First-principles data

Compound & Symmetry & Method & Result \\
\hline
hexagonal V2Ca3O3S4 & P6_3, no. 173 & r2SCAN & average Bader volume of Ca 13.1 Å3; average Bader volume of V 8.5 Å3; average Bader volume of O 15.4 Å3; average Bader volume of S 27.9 Å3 \\
triclinic MoV2Ti6 & P-1, no. 2 & r2SCAN & average Bader volume of Ti 14.2 Å3; average Bader volume of V 18.9 Å3; average Bader volume of Mo 24.3 Å3 \\
Ca2Au4Al3Sn & P-4m2 & r2SCAN & average Bader volume of Ca 14.5 Å3; average Bader volume of Au 31.9 Å3; average Bader volume of Al 9.9 Å3; average Bader volume of Sn 23.3 Å3 \\
hexagonal BiCuBa & P-6m2, no. 187 & r²SCAN+rVV10 & average Bader volume of Ba 29.1 Å3; average Bader volume of Cu 22.3 Å3; average Bader volume of Bi 39.5 Å3 \\
orthorhombic Mo2SiP & Imm2, no. 44 & r2SCAN & average Bader volume of Mo 14.7 Å3; average Bader volume of Si 13.9 Å3; average Bader volume of P 15.4 Å3 \\
rhombohedral Sc8CS3 & R-3m, no. 166 & r2SCAN & average Bader volume of Sc 16.7 Å3; average Bader volume of C 29.7 Å3; average Bader volume of S 25.7 Å3 \\
orthorhombic RhNiCa2N2 & Pmmm, no. 47 & r2SCAN & average Bader volume of Ca 12.7 Å3; average Bader volume of Ni 17.9 Å3; average Bader volume of Rh 22.9 Å3; average Bader volume of N 13.3 Å3 \\
tetragonal Zn3RhLa4 & P4/mmm, no. 123 & r2SCAN & average Bader volume of La 24.4 Å3; average Bader volume of Rh 27.0 Å3; average Bader volume of Zn 26.7 Å3 \\
rhombohedral TaTiBa2S6 & R-3m, no. 166 & r2SCAN & average Bader volume of Ba 26.4 Å3; average Bader volume of Ti 9.0 Å3; average Bader volume of Ta 11.9 Å3; average Bader volume of S 26.5 Å3 \\
Zr5In2Si2 & Cmce & r2SCAN & average Bader volume of Zr 16.6 Å3; average Bader volume of In 30.0 Å3; average Bader volume of Si 22.4 Å3 \\
trigonal Ga2Nb3HfC2 & P3m1, no. 156 & r2SCAN & average Bader volume of Hf 13.2 Å3; average Bader volume of Nb 13.8 Å3; average Bader volume of Ga 20.2 Å3; average Bader volume of C 11.7 Å3 \\
tarbuttite (zinc hydroxyphosphate) & - & r2SCAN & average Bader volume of Zn 10.0 Å3; average Bader volume of H 2.0 Å3; average Bader volume of P 2.8 Å3; average Bader volume of O 14.3 Å3 \\